Simulation summary

Ba2ScPaO6 (space group Fm-3m) was studied in r²SCAN+rVV10, where its cell volume (Z = 4) equals 621.2 Å³ and its volume per atom equals 15.53 Å³.
Within DFT-r2SCAN, Ba2ZnMoO6 (space group Fm-3m) is found to have a cell volume of 534.0 Å³ and a number of atoms in the cell of 40.
Zr2CN (space group R-3m) was studied in PET-OMat-S (machine-learned potential), where its cell volume (hexagonal axes, Z = 3) equals 151.4 Å³ and its volume per atom equals 12.61 Å³.
Within DFT-r2SCAN, MnIrGa (space group P6_3/mmc) is found to have a cell volume (6 atoms) of 86.34 Å³.
NbRuNiAl (space group P4mm) was studied in DFT-PBEsol, where its cell volume (Z = 1) equals 54.90 Å³.
Within GFN1-xTB (tight binding), In5GaP5As (space group Pmm2) is found to have a cell volume of 310.7 Å³ and a number of formula units Z of 1.
fct CoPt was studied in EAM (force field), where its cell volume equals 25.76 Å³, its number of formula units Z equals 1 and its volume per atom equals 12.88 Å³.
Within optB88-vdW, corundum-type Mg4Ta2O9 is found to have a cell volume of 328.5 Å³ and a number of atoms in the cell of 30.
Within revTPSS, CdZrN2 (space group R-3m) is found to have a cell volume (hexagonal axes, 12 atoms) of 155.1 Å³.
Ni2Ga2Ge (space group P-3m1) was studied in DFT-r2SCAN, where its cell volume (Z = 1) equals 68.45 Å³.
Within HSE12s, SrPbP (space group P4/nmm) is found to have a cell volume of 180.1 Å³ and a number of atoms in the cell of 6.
Ta3Co4Ge4 (space group Immm) was studied in DFT-r2SCAN, where its cell volume (Z = 2) equals 300.4 Å³.
Within DFT-PBEsol, Ni2CuSn (space group Ama2) is found to have a cell volume of 205.2 Å³, a number of formula units Z of 4 and a volume per atom of 12.82 Å³.
FeRe2O8 (space group C2/m) was studied in DFT-r2SCAN, where its cell volume equals 353.5 Å³ and its number of formula units Z equals 2.
Al6As2PSb3 (space group P31m) was studied in SCAN, where its cell volume equals 306.3 Å³ and its number of atoms in the cell equals 12.
ordered In2S1.5Se1.5 (space group C2) was studied in DFT-r2SCAN, where its cell volume equals 481.2 Å³ and its number of atoms in the cell equals 20.